| formula | symmetry | case | functional | onset of strong absorption (10 per μm) [eV] | reflectance at 589 nm [%] | refractive index at 589 nm | extinction coefficient at 589 nm | refractive index at 193 nm | extinction coefficient at 193 nm | observed |
|---|---|---|---|---|---|---|---|---|---|---|
| scheelite-type ZnSrF₄ | - | +1.5% biaxial strain in the (100) plane | GGA-PBEsol | 6.148 | 4.556 | 1.543 | 0.000 | 1.730 | 0.181 | unstrained ZnSrF4 (I41/a): refractive index = 1.455 (at 589 nm, mean index of uniaxial crystal) |
| PbCd₂Se₂Te | P3m1 | - | r²SCAN | 1.948 | 29.43 | 3.216 | 0.673 | 1.635 | 1.490 | - |
| zinc-blende MgSe | - | -3% biaxial strain in the (001) plane | GGA-PBEsol | 3.872 | 17.66 | 2.450 | 0.000 | 2.411 | 1.598 | unstrained MgSe (rock salt, Fm-3m): refractive index = 2.44 (at 589 nm) |
| BiCaSe₂F | P4/nmm | - | HSE | 1.436 | 42.80 | 4.670 | 0.710 | 1.797 | 1.541 | - |
| CdAg₂SiS₂Se₂ | C2 | +0.8% biaxial strain in the (001) plane | GGA-PBEsol | 2.263 | 27.46 | 3.153 | 0.372 | 2.119 | 1.822 | - |